crystal, space group, system, method, remark, result
YbI2, P-3m1, electrons, r2SCAN+SOC, "The undoped crystal's own electrons and holes change the coefficient by 10 μV/K or more up to 10¹⁸ per cm³ at 300 K, up to 10²⁰ at 600 K and up to 10²⁰ at 900 K, and the second set's often at heavier doping and lower temperature too. Those values hang on the gap, and on giving electrons and holes the same relaxation time. r2SCAN usually makes a gap too narrow. HSE06 gives these bands a gap of 2.43 eV", absolute Seebeck coefficient S(T = 600 K) at doping level N = 1e+18 cm⁻³ -327 μV K⁻¹; absolute Seebeck coefficient S(T = 600 K) at doping level N = 1e+19 cm⁻³ -320 μV K⁻¹; absolute Seebeck coefficient S(T = 600 K) at doping level N = 1e+20 cm⁻³ -255 μV K⁻¹; absolute Seebeck coefficient S(T = 600 K) at doping level N = 1e+21 cm⁻³ -104 μV K⁻¹
CaLiLuIn, F-43m, -, optB86b-vdW, -, "elastic stiffness coefficient c44 40.28 GPa; Poisson's ratio (Voigt–Reuss–Hill average) 0.228; polycrystalline longitudinal elastic wave velocity v_l 3.778 km/s; speed of sound (shear waves, polycrystal) 2.242 km/s; elastic Debye temperature θ_D 251.3 K"
YZr2Ti2, P4/mbm, -, r²SCAN, -, bare Drude plasma energy 3.13 eV; lowest principal unscreened plasma frequency 1.91 eV; lowest plasmon frequency 15.13 eV; α_s (opaque sample) 40 %; visible light transmittance of a 10 nm film 17 %; width of the hyperbolic frequency range 0.00 eV
Sr5Pt2Ag, I4/mcm, -, r²SCAN, -, Im ε_inter at ħω = 0.5 eV 50; Im ε_inter at ħω = 0.75 eV 32; Im ε_inter at ħω = 1 eV 28; Im ε_inter at ħω = 1.25 eV 20; Im ε_inter at ħω = 1.5 eV 17; Im ε_inter at ħω = 2 eV 10